Calculated properties

With r2SCANh, we obtain for perovskite YVO3 (Pnma) a unit cell volume of 223.8 Å³ and a number of formula units Z of 4.
With PBE, we obtain for CsCl-type LaHg (Pm-3m) a unit cell volume (Z = 1) of 60.42 Å³.
With PET-MAD-S 1.6 (machine-learned potential), we obtain for monoclinic AlB2P2As (C2) a unit cell volume (Z = 4) of 356.9 Å³ and a volume per atom of 14.87 Å³.
Calculations on cubic CoNiSi (F-43m) with LDA yield a unit cell volume of 143.7 Å³ and a number of formula units Z of 4.
Calculations on rhombohedral Nb3W17 (R3m) with r2SCAN yield a unit cell volume (hexagonal axes, 60 atoms) of 967.8 Å³.
With PBEsol, we obtain for tetragonal NaLuRhSb (P4_222) a unit cell volume (16 atoms) of 326.2 Å³.
With PBEsol, we obtain for tetragonal Hf2MoCu (P4/mmm) a unit cell volume (4 atoms) of 68.42 Å³.
Calculations on LuH2O2Cl (P21/m) with r2SCAN yield a unit cell volume of 137.8 Å³ and a number of atoms in the cell of 12.
Calculations on orthorhombic Zr2Co2Sn (Cmmm) with PBEsol yield a unit cell volume (10 atoms) of 170.1 Å³ and a volume per atom of 17.01 Å³.
Calculations on Rb3Na6SbAs2O12 (I222) with PBEsol yield a unit cell volume of 777.4 Å³, a number of formula units Z of 2 and a volume per atom of 16.20 Å³.
Calculations on tetragonal Cu2HgSiSe4 (I-4) with PET-OMat-S (machine-learned potential) yield a unit cell volume (16 atoms) of 373.4 Å³ and a volume per atom of 23.34 Å³.
With PET-MAD-S 1.6 (machine-learned potential), we obtain for KIF6 (R-3) a unit cell volume (hexagonal axes) of 368.2 Å³, a number of formula units Z of 3 and a volume per atom of 15.34 Å³.
With r2SCAN, we obtain for orthorhombic Sc5Au2 (Ibam) a unit cell volume of 607.9 Å³, a number of formula units Z of 4 and a volume per atom of 21.71 Å³.
With r2SCAN, we obtain for monoclinic RuCo4Si10 (C2/m) a unit cell volume (30 atoms) of 386.5 Å³ and a volume per atom of 12.88 Å³.
With PBE+D3, we obtain for cubic cadmium selenide (F-43m) a unit cell volume (8 atoms) of 226.8 Å³.
With PET-OMAD-S (machine-learned potential), we obtain for tetragonal SrMoPO2 (P4/mmm) a unit cell volume of 76.73 Å³ and a number of atoms in the cell of 5.
With LDA, we obtain for Y2ZnAl3 (P63/mmc) a unit cell volume of 225.8 Å³, a number of formula units Z of 2 and a volume per atom of 18.82 Å³.
With TM, we obtain for tetragonal Pd2InGaSn2 (P-4m2) a unit cell volume of 124.3 Å³ and a number of formula units Z of 1.
Calculations on rhombohedral MgCdS2 (R3m) with PBEsol yield a unit cell volume (hexagonal axes) of 283.9 Å³, a number of formula units Z of 3 and a volume per atom of 23.66 Å³.
With PET-OMat-S (machine-learned potential), we obtain for hexagonal Ta2W3CN4 (P-6m2) a unit cell volume of 107.2 Å³ and a number of formula units Z of 1.
Calculations on orthorhombic Hf2TaNbSi2 (Immm) with PBEsol (remark: doubtful: it relaxed to a cell whose proportions differ from the given one's by over 8%) yield a unit cell volume of 208.6 Å³, a number of atoms in the cell of 12 and a volume per atom of 17.38 Å³.
Calculations on trigonal NbSnS4 (P-3m1) with LDA yield a unit cell volume of 117.4 Å³, a number of atoms in the cell of 6 and a volume per atom of 19.57 Å³.
With r2SCAN, we obtain for BeCdHg2Te4 (P-42m) a unit cell volume (Z = 1) of 254.0 Å³ and a volume per atom of 31.75 Å³.
Calculations on tetragonal Mg2CoPtSb2 (P-4m2) with r2SCAN yield a unit cell volume of 116.5 Å³ and a number of atoms in the cell of 6.
Calculations on monoclinic ordered Hf0.25Zr0.75O2 (C2/m) with PBEsol yield a unit cell volume of 303.2 Å³ and a number of atoms in the cell of 24.
With r2SCAN, we obtain for CoRuSe4 (P21/c) a unit cell volume (Z = 2) of 209.8 Å³.
Calculations on tetragonal BaGa (I4/mmm) with PBEsol yield a unit cell volume (16 atoms) of 492.8 Å³.
Calculations on GaInPSb (R3m) with PBEsol yield a unit cell volume (hexagonal axes) of 322.9 Å³, a number of formula units Z of 3 and a volume per atom of 26.91 Å³.
With r2SCAN, we obtain for tetragonal Ti3RuZn2 (P4/mmm) a unit cell volume (Z = 1) of 89.59 Å³.
With vdW-DF-cx, we obtain for As2Te3 (C2/m) a unit cell volume (20 atoms) of 563.9 Å³.
Calculations on NaNiAsO4 (R-3) with r2SCAN+U yield a unit cell volume (hexagonal axes, 42 atoms) of 561.5 Å³ and a volume per atom of 13.37 Å³.
Calculations on tetragonal CsCu4TeSe2 (P4/mmm) with r2SCAN yield a unit cell volume of 175.9 Å³ and a number of formula units Z of 1.